Calculated properties

Q: What does PBEsol give for NaLiGa2Te4 (I-4)?
A: The cell volume V is 506.3 Å³ and the number of formula units Z is 2.

Task: estimate the GAM result for Ba2SrIrSe6 (Fm-3m).
Answer: unit cell volume (40 atoms) 1268 Å³

Q: What does PBEsol give for intermetallic RuRh (P-6m2, hexagonal)?
A: The unit cell volume (Z = 1) is 26.92 Å³ and the volume per atom is 13.46 Å³.

Q: What does r²SCAN give for intermetallic Pt14CuGa (Amm2, orthorhombic)?
A: The conventional cell volume is 481.3 Å³ and the number of atoms in the cell is 32.

Q: What does LDA give for BaSrTi2O6 (Fm-3m)?
A: The unit cell volume is 473.2 Å³ and the number of atoms in the cell is 40.

Task: estimate the r²SCAN result for intermetallic Nb12Al2GaSn (Fm-3, cubic).
Answer: volume of the unit cell 1128 Å³ and number of formula units Z 4

Q: What does r²SCAN+rVV10 give for hafnium carbodiimide (Hf(CN2)2) (C2/c, monoclinic)?
A: The unit cell volume (28 atoms) is 426.7 Å³.

Q: What does r²SCAN give for the cesium potassium thallium oxide Cs3KTl4O4 (P1, triclinic)?
A: The unit cell volume is 332.8 Å³ and the number of formula units Z is 1.

Task: estimate the r²SCAN result for Ca5(O2)4Cl2 (C2, monoclinic).
Answer: unit cell volume (Z = 2) 462.0 Å³ and volume per atom 15.40 Å³

Task: estimate the PBE result for intermetallic Li2LuIn (Fm-3m, cubic).
Answer: unit cell volume (16 atoms) 310.8 Å³

Q: What does PBEsol give for the cesium neodymium oxide CsNdO2 (R-3m, rhombohedral)?
A: The unit cell volume (hexagonal axes, Z = 3) is 230.4 Å³.

Task: estimate the r²SCAN+rVV10 result for Zr2O3(CO3) (C2/m, monoclinic).
Answer: cell volume 459.4 Å³ and number of formula units Z 4

Q: What does PBE give for intermetallic AgCuSn2 (P-3m1, trigonal)?
A: The conventional cell volume is 87.78 Å³ and the number of formula units Z is 1.

Task: estimate the LDA result for lead(II) selenide (PbSe) (Cmcm, orthorhombic).
Answer: volume of the conventional unit cell 216.5 Å³, number of formula units Z 4 and volume per atom 27.07 Å³

Task: estimate the optB86b-vdW result for Au2NiIn (I4/mmm).
Answer: volume of the conventional unit cell 132.3 Å³ and number of atoms in the cell 8

Task: estimate the r²SCAN result for intermetallic Fe3Pd2Pt (Pmmm, orthorhombic).
Answer: cell volume (Z = 2) 165.4 Å³

Task: estimate the PET-OMat-S (machine-learned potential) result for the cobalt germanide Co2Ge3 (C2/c, monoclinic).
Answer: unit cell volume 301.4 Å³, number of formula units Z 4 and volume per atom 15.07 Å³

Task: estimate the LDA result for intermetallic YHfTiIr2 (F222, orthorhombic).
Answer: volume of the unit cell (Z = 4) 391.8 Å³

Task: estimate the LDA result for 4H-SiC (P63mc).
Answer: cell volume V (Z = 4) 80.88 Å³

Q: What does r²SCAN give for tetragonal Heusler Rh2FeSn?
A: The volume of the conventional unit cell is 119.4 Å³ and the number of atoms in the cell is 8.

Q: What does r²SCAN give for the scandium indium gallium nitride Sc3InGa2N6 (C2/c, monoclinic)?
A: The cell volume V is 529.3 Å³ and the number of atoms in the cell is 48.

Task: estimate the rev-vdW-DF2 result for HfSeI (Pmmn, orthorhombic).
Answer: unit-cell volume 167.0 Å³ and number of atoms in the cell 6

Task: estimate the r²SCAN result for the rubidium sodium lithium oxide Rb4Na15LiO10 (C2, monoclinic).
Answer: volume of the unit cell 908.4 Å³ and number of formula units Z 2

Q: What does r²SCAN give for Er2NiCu (Amm2)?
A: The unit cell volume is 157.4 Å³ and the number of formula units Z is 2.

Task: estimate the r²SCANh result for LiNbRuSi (F-43m).
Answer: cell volume V (Z = 4) 215.9 Å³ and volume per atom 13.50 Å³

Q: What does PET-OMat-S (machine-learned potential) give for Nb2Mo5 (R-3m)?
A: The unit cell volume (hexagonal axes, Z = 3) is 345.2 Å³.

Q: What does r²SCAN give for Cs3ZrOF5 (I4mm, tetragonal)?
A: The unit cell volume (Z = 2) is 463.4 Å³.

Task: estimate the MACE-MPA-0 (machine-learned potential) result for intermetallic LiCu3 (I4/mmm, tetragonal).
Answer: cell volume 97.82 Å³ and number of formula units Z 2

Task: estimate the PBE result for B2 TiAu (Pm-3m).
Answer: volume of the unit cell (Z = 1) 34.66 Å³

Q: What does r²SCAN give for sodium gallate (NaGaO2) (Pna21, orthorhombic)?
A: The unit cell volume is 209.6 Å³ and the number of formula units Z is 4.

Q: What does PET-OMat-S (machine-learned potential) give for Ag4SrP2 (R-3m)?
A: The volume of the unit cell (hexagonal axes, Z = 3) is 422.9 Å³.

Q: What does Tersoff (force field) give for silicon (Si)?
A: The cell volume is 160.0 Å³ and the number of atoms in the cell is 8.